orthorhombic Ag2 Pd3 Sn1 (Cmmm) / r²SCAN / absorption of a small sphere in water (400 to 700 nm): 22 μm²/μm³ / absorption of a small sphere in water (700 to 1350 nm): 4.8 μm²/μm³
rhombohedral Au4 Ca1 Ga2 Sn1 (R-3m) / r²SCAN / absorption of a small sphere in water (400 to 700 nm): 11 μm²/μm³ / absorption of a small sphere in water (700 to 1350 nm): 2.5 μm²/μm³
orthorhombic Ca1 Ga4 Sr1 (Immm) / r²SCAN / absorption of a small sphere in water (400 to 700 nm): 15 μm²/μm³ / absorption of a small sphere in water (700 to 1350 nm): 5.8 μm²/μm³
monoclinic As1 Hf2 Ni1 (P2_1/m) / r²SCAN / absorption of a small sphere in water (400 to 700 nm): 14 μm²/μm³ / absorption of a small sphere in water (700 to 1350 nm): 7.1 μm²/μm³
tetragonal Ac1 La1 Sn6 (P4/mmm) / r²SCAN / absorption of a small sphere in water (400 to 700 nm): 13 μm²/μm³ / absorption of a small sphere in water (700 to 1350 nm): 2.8 μm²/μm³
tetragonal Fe2 Ir1 W1 (I-4m2) / r²SCAN / absorption of a small sphere in water (400 to 700 nm): 8.3 μm²/μm³ / absorption of a small sphere in water (700 to 1350 nm): 3.8 μm²/μm³
Y2Rh4Ge3Sb (P-4m2) / r²SCAN / absorption of a small sphere in water (400 to 700 nm): 21 μm²/μm³ / absorption of a small sphere in water (700 to 1350 nm): 6.0 μm²/μm³
Ti4Ru3Al (Pmmm) / r²SCAN / absorption of a small sphere in water (400 to 700 nm): 8.0 μm²/μm³ / absorption of a small sphere in water (700 to 1350 nm): 2.7 μm²/μm³
Cu7In3 (P-1) / r²SCAN / absorption of a small sphere in water (400 to 700 nm): 13 μm²/μm³ / absorption of a small sphere in water (700 to 1350 nm): 3.9 μm²/μm³
monoclinic Ca1 Ru1 Si2 (P2_1/m) / r²SCAN / absorption of a small sphere in water (400 to 700 nm): 15 μm²/μm³ / absorption of a small sphere in water (700 to 1350 nm): 8.9 μm²/μm³
tetragonal Al1 Hf5 Ru4 (P4/mmm) / r²SCAN / absorption of a small sphere in water (400 to 700 nm): 11 μm²/μm³ / absorption of a small sphere in water (700 to 1350 nm): 4.5 μm²/μm³
monoclinic Au2 Ca8 Pd1 (C2/m) / r²SCAN / absorption of a small sphere in water (400 to 700 nm): 48 μm²/μm³ / absorption of a small sphere in water (700 to 1350 nm): 7.8 μm²/μm³